{"compound": "Ba2RuRhGa6", "space_group": "Immm", "method": "r²SCAN", "mean Bader charge (Ba) [e]": 1.12, "mean Bader charge (Ru) [e]": -1.01, "mean Bader charge (Rh) [e]": -1.14, "mean Bader charge (Ga) [e]": -0.01}